* orthorhombic AlAsO$_4$ (aluminum arsenate) (Cmmm): MACE-MPA-0 (machine-learned potential) unit-cell volume 112.1 Å³, number of atoms in the cell 12
* α-bismuth oxide (P2$_1$/c): DFT-r2SCAN unit-cell volume 334.0 Å³, number of atoms in the cell 20
* Nb6O3SiC2 (C2): DFT-PBEsol unit-cell volume 286.6 Å³, number of atoms in the cell 24
* NiWB2 (Pm): DFT-r2SCAN unit-cell volume 37.14 Å³, number of formula units Z 1, volume per atom 9.286 Å³
* cubic Rb$_2$CaHgF$_6$ (Fm$\bar{3}$m): HSE12 unit-cell volume (Z = 4) 738.8 Å³
* ScGaAl2N4 (P1): DFT-r2SCAN unit-cell volume 185.3 Å³, number of atoms in the cell 16
* monoclinic Na$_7$Co$_2$O$_6$ (C2/c): vdW-DF2 unit-cell volume (Z = 4) 889.8 Å³
* PbMgSSe (C2/m): SevenNet-0 (machine-learned potential) unit-cell volume 381.2 Å³, number of formula units Z 4, volume per atom 23.83 Å³